formula & symmetry & method & permittivity at 633 nm (ε1) & permittivity at 633 nm (ε2) \\
\hline
La3Pt2Cu2Ge4 & Immm & r2SCAN & 2.3 & 12 \\
CaAu2Si2 & P4/nmm & r2SCAN & -7.0 & 12 \\
La3Pt2Al9 & Immm & r2SCAN & 0.82 & 26 \\
LaIr4In2Ge4 & I-42m & r2SCAN & 18 & 10 \\
MgPdAs & F-43m & r2SCAN & -3.2 & 2.2 \\
PuMn2Si2 & I4/mmm & r2SCAN & 4.2 & 23 \\
HfNiZnAl & F-43m & r2SCAN & 1.0 & 16 \\
Pd8GaAl2 & C2/m & r2SCAN & -6.5 & 17 \\